Calculated properties

Crystal & Space group & Case & Functional & Remark & Result \\
\hline
CaK$_2$IBr$_3$ & Cm, No. 8 & +1% uniaxial strain along [010] & SCAN & - & theoretical band gap 4.20 eV \\
CoSbS$_3$ & Pnma, No. 62 & cobalt antisite on the antimony site ($\mathrm{Co_{Sb}}$), in the growth that favours it most & r²SCAN with HSE06 band edges & - & formation energy with Fermi level at valence band top (charge 0) 1.15 eV; formation energy with Fermi level at valence band top (charge -1) 1.66 eV; formation energy with Fermi level at valence band top (charge -2) 2.38 eV \\
RbV(SO4)2 & R-3 & - & r²SCAN+U & - & mean spins with what they induce (V) 2 μB \\
C26H28N4O10 & P-1 & - & r²SCAN+rVV10 & - & distance to the next valence band 0.02 eV \\
GaBiTeO$_6$ & P$\bar{3}$1c, No. 163 & - & r²SCAN & - & electrons per atom (filled shells, O 2p) 5.0; band centre from the valence band top (filled shells, O 2p) -3.16 eV \\
hafnium titanium aluminum scandium oxide glass (Hf$_{0.49}$Ti$_{0.26}$Al$_{0.18}$Sc$_{0.07}$O$_{1.875}$) & - & - & r²SCAN+rVV10 & a learned potential made the glass & density 6.869 g/cm³; Young's modulus 151.602 GPa; mean coordination of the cations 5.942; mean bond length 2.019 Å; formation energy -3.542 eV/atom \\
Y$_2$Co$_2$Se$_5$ (yttrium cobalt selenide) & P$\bar{4}$m2, No. 115 & - & r²SCAN+rVV10 & - & formation energy -1.31 eV per atom \\
Ni$_2$Se$_3$O$_8$ & C2/c, No. 15 & - & r²SCAN+U & - & nearest neighbours (Se–O) 1.67 Å; nearest neighbours (Ni–O) 2.02 Å \\
La-Ru-Ga compound La$_3$Ru$_3$Ga & Cmcm, No. 63 & - & r²SCAN & - & electrons per atom (filled shells, La 5d) 2.1; band centre from the Fermi level (filled shells, La 5d) -2.12 eV; electrons per atom (filled shells, La 4f) 0.2; band centre from the Fermi level (filled shells, La 4f) -1.51 eV; electrons per atom (filled shells, Ru 4d) 7.4; band centre from the Fermi level (filled shells, Ru 4d) -1.85 eV \\
Cu-Au-In compound CuAuIn & Imma, No. 74 & - & rVV10 & doubtful: it includes the strain energy of another functional's geometry & formation energy 0.00 eV per atom \\
CsOsO3N & Pnma & - & r²SCAN & - & electrons per atom (filled shells, N 2p) 3.6; band centre from the valence band top (filled shells, N 2p) -1.37 eV \\
TiIrCoIn & F-43m & on the lattice of ScIrCoIn & r²SCAN & - & lowest optical phonon at the zone centre (negative if imaginary) 142.9 cm⁻¹ \\
Nb-V-Ru compound NbVRu & P4/nmm, No. 129 & - & r²SCAN & - & field gradient Vzz (Nb) -2.94 ×10²¹ V/m²; field gradient's asymmetry (Nb) 0.00; quadrupole coupling size (Nb) 22.7 MHz; highest NQR line (Nb) 3.79 MHz; field gradient Vzz (V) 0.89 ×10²¹ V/m²; field gradient's asymmetry (V) 0.00 \\
Ag$_3$CrF$_6$ (silver chromium fluoride) & R$\bar{3}$c, No. 167 & - & HSE & - & sizes of the largest moments within atomic spheres (Cr) 2.44 μB \\
Pm$_{32}$PN$_{31}$ & Cm, No. 8 & - & r²SCAN & - & formation energy -1.67 eV per atom \\
Co$_3$OF$_5$ & P2$_1$, No. 4 & - & r²SCAN+U & - & field gradient Vzz (O) -3.46 ×10²¹ V/m²; field gradient's asymmetry (O) 0.27; quadrupole coupling size (O) 2.14 MHz; highest NQR line (O) 0.634 MHz \\